Computed values

Rb4(O2)3 (P1) by r2SCAN → CV at 50 K 110 J/(mol K), CV at 100 K 174 J/(mol K), CV at 200 K 211 J/(mol K), CV at 298 K 224 J/(mol K), CV at 600 K 240 J/(mol K), CV at 1000 K 246 J/(mol K)
Zr(PO4)F (C2/c, no. 15) by r2SCAN → CV at 50 K 19.6 J/(mol K), CV at 100 K 51.1 J/(mol K), CV at 200 K 94.5 J/(mol K), CV at 298 K 119.0 J/(mol K), CV at 600 K 153.3 J/(mol K), CV at 1000 K 165.9 J/(mol K)
LiHoW2O8 (P2/c, no. 13) by r2SCAN → CV at 50 K 41 J/(mol K), CV at 100 K 96 J/(mol K), CV at 200 K 176 J/(mol K), CV at 298 K 221 J/(mol K), CV at 600 K 274 J/(mol K), CV at 1000 K 289 J/(mol K)
Ag2PO4 (I4/mmm) by r2SCAN → CV at 50 K 44.8 J/(mol K), CV at 100 K 74.9 J/(mol K), CV at 200 K 109.2 J/(mol K), CV at 298 K 129.5 J/(mol K), CV at 600 K 157.5 J/(mol K), CV at 1000 K 168.0 J/(mol K)